{"compound": "NiAs/diamond(111) Schottky contact", "method": "r2SCAN with HSE06 band edges", "remark": "this method failed its lab check", "Ec − EF at the interface [eV]": 4.35, "EF − Ev at the interface [eV]": 0.95}